Simulation summary

Compound; Symmetry; Method; Remark; Result
HfVGa; P4/nmm; HISS; -; "unit cell volume 99.84 Å³; number of atoms in the cell 6"
PtCoOSe; R3m; PBEsol; -; "unit cell volume (hexagonal axes) 163.1 Å³; number of atoms in the cell 12"
Ag3Al4 intermetallic; R-3m, rhombohedral; EAM (force field); doubtful: it relaxed to a cell whose proportions differ from the given one's by over 8%; "unit cell volume (hexagonal axes) 350.4 Å³; number of formula units Z 3; volume per atom 16.69 Å³"
lithium barium copper oxide LiBa2CuO4; P4/mmm, tetragonal; r2SCAN; -; "unit cell volume 121.7 Å³; number of formula units Z 1"